First-principles data

## AlIn4N3P2 [Imm2, #44]
rev-vdW-DF2 results
remark: doubtful: it includes the strain energy of another functional's geometry
energy of mixing from In4AlP5 and In4AlN5 in the Imm2 structure: 144.1 meV/atom